Calculated properties

Ba(O2)F3 in P-1
functional: r2SCAN+rVV10
45 component of the elastic stiffness tensor in Voigt notation: -1.3 GPa
46 component of the elastic stiffness tensor in Voigt notation: -0.1 GPa
56 component of the elastic stiffness tensor in Voigt notation: 0.7 GPa

Sc4AuAlC2 in P-6m2
functional: DFT (r2SCAN)
11 component of the elastic stiffness tensor in Voigt notation: 181 GPa
12 component of the elastic stiffness tensor in Voigt notation: 63.9 GPa
13 component of the elastic stiffness tensor in Voigt notation: 64.4 GPa
33 component of the elastic stiffness tensor in Voigt notation: 154 GPa
44 component of the elastic stiffness tensor in Voigt notation: 45.1 GPa

FeNbRh6 in #123
functional: DFT (r2SCAN)
11 component of the elastic stiffness tensor in Voigt notation: 469 GPa
12 component of the elastic stiffness tensor in Voigt notation: 112 GPa
13 component of the elastic stiffness tensor in Voigt notation: 195 GPa
33 component of the elastic stiffness tensor in Voigt notation: 391 GPa
44 component of the elastic stiffness tensor in Voigt notation: 183 GPa
66 component of the elastic stiffness tensor in Voigt notation: 94.3 GPa

Nb3S6Sn in #182
functional: DFT (r2SCAN)
11 component of the elastic stiffness tensor in Voigt notation: 167 GPa
12 component of the elastic stiffness tensor in Voigt notation: 44.2 GPa
13 component of the elastic stiffness tensor in Voigt notation: 21.1 GPa
33 component of the elastic stiffness tensor in Voigt notation: 96.8 GPa
44 component of the elastic stiffness tensor in Voigt notation: 29.4 GPa